Calculated properties

SrAuBi in P-6m2, (11-20) surface, 14.3 Å film by HLE17 => work function 3.98 eV